Computed values

PET-MAD-S 1.6+D3(BJ) (machine-learned potential) run on Ti3HfSi2C6 (space group P3m1) finished: B_0 = 169 GPa
HSE06 run on Ir2Zn3 (space group P-3m1) finished: B_0 = 152 GPa
PET-OMat-S+D3(BJ) (machine-learned potential) run on Al2Ga2In3P7 (space group R3m) finished: B_0 = 75 GPa
r2SCAN+U run on Sr3InCrO6 (space group R-3c) finished: B_0 = 120 GPa
r2SCAN run on BaSrAg2O4 (space group I4/mmm) finished: B_0 = 100 GPa
r2SCAN+rVV10 run on Sr3Hg9TeS11 (space group P1) finished: B_0 = 22 GPa
r2SCAN+rVV10 run on Ni2ZrTe3 (space group P21/m) finished: B_0 = 32 GPa
r2SCAN run on Cu3AgZn4 (space group P4/mmm) finished: B_0 = 127 GPa
r2SCAN+rVV10 run on SeS2 (space group C2) finished: B_0 = 16 GPa
r2SCAN run on Ni4ZrSc2Ge4 (space group Immm) finished: B_0 = 148 GPa
r2SCAN run on CuBS2 (space group I-42d) finished: B_0 = 123 GPa
r2SCAN run on Au3Zr5 (space group P4/mmm) finished: B_0 = 130 GPa
r2SCAN run on Zr4GaC2Bi (space group P-6m2) finished: B_0 = 130 GPa
r2SCAN run on Sr2CuZn3Ge4 (space group P-4m2) finished: B_0 = 68 GPa
r2SCAN+rVV10 run on CuPd2Ba6 (space group C2/m) finished: B_0 = 13 GPa
r2SCAN run on MgNi6Sn (space group P-6m2) finished: B_0 = 162 GPa